We ran DFT-r2SCAN on Rh$_{6}$TaSb (Pmma) and found that its magnetic moment is 0.00 μB/formula unit.

We ran DFT-r2SCAN on Au$_{4}$Pd$_{4}$NiTa (Cmmm) and found that its magnetic moment is 0.00 μB/formula unit.

When Mg$_{2}$La (P$\bar{6}$2m) is calculated with r2SCAN+rVV10, the magnetic moment is 0.00 μB/formula unit.

When Ni$_{3}$Pr$_{4}$O$_{10}$ (I4/mmm) is calculated with r2SCAN+U (remark: 4f moments left out; the magnetic order is undecided), the magnetic moment is 4.00 μB/formula unit.

When K2TiO3 (Cmc21) is calculated with DFT-r2SCAN, the magnetic moment is 0.00 μB/formula unit.

When Ni$_{4}$CaSrF$_{12}$ (C2/m) is calculated with BLYP (remark: another spin order may be lower), the magnetic moment is 8.00 μB/formula unit.

We ran r2SCANh on Cu$_{2}$CeSi$_{2}$ (I4/mmm) (remark: in its own antiferromagnetic order) and found that its magnetic moment is 0.00 μB/formula unit.

We ran DFT-r2SCAN on AgTi6V3NS17 (Cm) (remark: the magnetic order is undecided) and found that its magnetic moment is 3.00 μB/formula unit.

We ran mBEEF on Co5B2 (Cmmm) (remark: another spin order may be lower) and found that its magnetic moment is 6.95 μB/formula unit.

When MoHfTe$_{2}$S$_{2}$ (P$\bar{3}$m1) is calculated with rev-vdW-DF2, the magnetic moment is 0.00 μB/formula unit.

We ran DFT-PBE on Ni$_{3}$CoHf$_{2}$Si$_{4}$ (C222) (remark: another spin order may be lower) and found that its magnetic moment is 0.96 μB/formula unit.

When Ga$_{2}$Rh$_{2}$Y (I4/mmm) is calculated with DFT-r2SCAN, the magnetic moment is 0.00 μB/formula unit.

When Zn(NO2)F3 (P63/m) is calculated with HSE06+D3, the magnetic moment is 0.00 μB/formula unit.

When CoFeMn$_{6}$ (P4/mmm) is calculated with DFT-r2SCAN, the magnetic moment is 8.84 μB/formula unit.

When CrRuO₄ (No. 13) is calculated with r2SCAN+U, the magnetic moment is 0.00 μB/formula unit.

We ran DFT-r2SCAN on LuZn(PO4)(SO4) (I-4m2) and found that its magnetic moment is 0.00 μB/formula unit.

When Ge$_{7}$S$_{8}$ (Imm2) is calculated with r2SCAN+D4, the magnetic moment is 0.00 μB/formula unit.

We ran DFT-PBE on Al$_{5}$CuPt$_{2}$IrCo (Pm) and found that its magnetic moment is 0.44 μB/formula unit.

When hexagonal Ce$_{2}$O$_{3}$ is calculated with r2SCANh (remark: in its own antiferromagnetic order), the magnetic moment is 0.00 μB/formula unit.

We ran PBEsol+SOC on Fe$_{5}$Pt$_{4}$Mn (P4/m) (remark: another spin order may be lower) and found that its magnetic moment is 18.43 μB/formula unit.

When CrTl$_{2}$O$_{4}$ (C2/m) is calculated with DFT-PBE, the magnetic moment is 0.00 μB/formula unit.

When TaSn$_{2}$FeO$_{8}$ (Immm) is calculated with DFT-r2SCAN (remark: not the ground state), the magnetic moment is 5.00 μB/formula unit.

We ran DFT-r2SCAN on Pd$_{2}$Ba$_{6}$O (C2/c) (remark: the magnetic order is undecided) and found that its magnetic moment is 1.08 μB/formula unit.

When ZnCo$_{2}$Y$_{3}$ (P4/mmm) is calculated with WC (remark: another spin order may be lower), the magnetic moment is 0.65 μB/formula unit.